First-principles data

Cs3Pm2ErTe6 in No. 12 | r²SCAN+rVV10 | unit cell volume (24 atoms) 953.8 Å³ | volume per atom 39.74 Å³
MnAs2O4 in No. 135 | r²SCAN+U | unit cell volume 425.0 Å³ | number of atoms in the cell 28